Calculated properties

Compound & Space group & Case & Method & Result \\
\hline
orthorhombic GaAuTe$_2$ & Ibam & temperature: 600, bands: hse06, carriers: electrons, doping: 19 & r2SCAN's bands fitted to HSE06's (with spin-orbit coupling) & band gap used in the calculation (HSE06 with spin-orbit coupling) 0.78 eV \\
Sr2YbSbO6 & P21/c & - & HSE06 & calculated smallest direct gap 5.04 eV \\
hexagonal zirconium diselenide (ZrSe$_2$) & P6$_3$/mmc & - & r2SCAN+rVV10 & Zr 4d orbital occupancy per atom 2.7; Se 4p orbital occupancy per atom 4.5; mean energy of the filled selenium 4p states measured from the valence band edge -2.69 eV \\
orthorhombic CuLaBaSe$_3$(101) surface & Pnma & Cu-terminated, with a half layer of Se and Se beneath, from the bulk band edges & r2SCAN+rVV10 & surface ionization potential 5.42 eV \\